Computed values

formula & symmetry & theory & result \\
\hline
tetragonal SrSnSe2 & P4/mmm & MACE-MPA-0 (machine-learned potential) & conventional cell volume (Z = 1) 118.1 Å³; volume per atom 29.51 Å³ \\
GdZr6MoO16 & I422 & r²SCAN & unit-cell volume 543.4 Å³; number of formula units Z 2 \\
hexagonal YMnO3 & P63cm & r²SCAN & conventional cell volume (30 atoms) 370.5 Å³ \\
TaNb3AsN3 & Pmm2 & HISS+SOC & cell volume (Z = 1) 97.77 Å³ \\
rhombohedral Sn2Ge2SSeTe2 & R3m & GGA-PBEsol & unit-cell volume (hexagonal axes) 611.1 Å³; number of atoms in the cell 24 \\
orthorhombic Ba2Ca2Mn3O9 & Imm2 & r²SCAN & conventional cell volume 419.2 Å³; number of atoms in the cell 32 \\
NaHf2Al7Si & P4/nmm & r²SCAN & unit cell volume (22 atoms) 393.1 Å³ \\
hexagonal Sc4AgC2I & P-6m2 & r2SCAN+rVV10 & unit cell volume (Z = 1) 142.4 Å³ \\